BaSrCa₂O₈ (space group C2/m) by r2SCAN+D3(BJ) → unit cell volume 337.4 Å³, number of formula units Z 2
ScMn8Ge4 (space group P6/mmm) by r2SCAN → volume of the conventional unit cell 185.1 Å³, number of formula units Z 1
BaTaN₃ (space group Cmcm) by PET-OMat-S (machine-learned potential) → conventional cell volume 362.5 Å³, number of formula units Z 4, volume per atom 18.13 Å³
SiGeC₂ (space group P3m1) by HSE06 → unit-cell volume 176.7 Å³, number of formula units Z 4
NpCuGe (space group P6₃/mmc) by r2SCAN → unit-cell volume (6 atoms) 120.1 Å³, volume per atom 20.02 Å³
Nb2SC MAX phase (space group P63/mmc) by MACE-MPA-0 (machine-learned potential) → unit cell volume (8 atoms) 111.2 Å³
InGa7PAs7 (space group Cm) by MACE-MPA-0 (machine-learned potential) → unit cell volume 771.3 Å³, number of formula units Z 2
La₃Si₂N₃O₄ (space group I4̄m2) by r2SCAN → volume of the unit cell 285.4 Å³, number of formula units Z 2, volume per atom 11.89 Å³
CaAg₂SnTe₄ (space group I4̄2m) by PBEsol → unit cell volume 555.6 Å³, number of formula units Z 2
MnRuPtPd (space group Pmmm) by LDA (remark: not the ground state) → unit cell volume (4 atoms) 53.68 Å³
CaBrCl (space group Pnma) by r2SCAN+rVV10 → unit cell volume (12 atoms) 289.0 Å³
LaMoN3H2 (space group P4mm) by r2SCAN → unit-cell volume 73.85 Å³, number of atoms in the cell 7, volume per atom 10.55 Å³
AgCd₂AlS₄ (space group Pmn2₁) by r2SCAN+rVV10 → conventional cell volume (16 atoms) 367.8 Å³
WV3O8 (space group Pmmm) by PBE → cell volume V 125.5 Å³, number of formula units Z 1, volume per atom 10.46 Å³
BaAgBi (space group P6₃/mmc) by HSE06 → unit cell volume 201.7 Å³, number of atoms in the cell 6
YReFe₂Si₂ (space group Cmmm) by PET-OMat-S (machine-learned potential) → unit cell volume 179.3 Å³, number of atoms in the cell 12
Ni₁₄GeAs (space group P4/mmm) by r2SCAN → volume of the conventional unit cell 173.8 Å³, number of atoms in the cell 16
YAl7N8 (space group Cmmm) by PBEsol → unit cell volume (Z = 2) 292.2 Å³
AgMg₃ (space group P6₃/mmc) by EAM (force field) → unit cell volume (8 atoms) 168.5 Å³
PbAgBi (space group P6₃mc) by PBEsol → unit cell volume (6 atoms) 163.2 Å³, volume per atom 27.19 Å³
Sr₃In₂P₄ (space group Pnnm) by r2SCAN+D4 → unit cell volume (Z = 2) 481.5 Å³
WTiMo₂Te₈ (space group Pmm2) by r2SCAN+rVV10 → unit cell volume 312.5 Å³, number of atoms in the cell 12
Nb2CN (space group P4/nmm) by PBE → unit cell volume 88.32 Å³, number of atoms in the cell 8, volume per atom 11.04 Å³
Co₃Cu₃Sb₂ (space group P4mm) by LDA (remark: doubtful) → unit cell volume 101.4 Å³, number of formula units Z 1, volume per atom 12.67 Å³
Li₂Cu₃Zn (space group P3̄m1) by r2SCAN → conventional cell volume (Z = 1) 72.96 Å³
CsRb₂Ir₃S₆ (space group Cm) by PET-MAD-S 1.6 (machine-learned potential) → unit cell volume 521.0 Å³, number of formula units Z 2
YZrPt (space group P4/nmm) by PBEsol → unit-cell volume (6 atoms) 141.5 Å³
Zr₃Cu₄Ge₄ (space group Immm) by r2SCAN → cell volume 345.6 Å³, number of formula units Z 2
K4Na3AgO4 (space group I-42m) by PBEsol → unit cell volume 394.1 Å³, number of atoms in the cell 24, volume per atom 16.42 Å³
TiCrP (space group P6̄2m) by PET-OMat-S (machine-learned potential) → unit-cell volume (9 atoms) 114.8 Å³
KCuO (space group I4/mmm) by PBEsol → volume of the conventional unit cell (24 atoms) 462.3 Å³
Mn₂RhCo (space group Fm3̄m) by PBEsol → volume of the conventional unit cell 196.5 Å³, number of atoms in the cell 16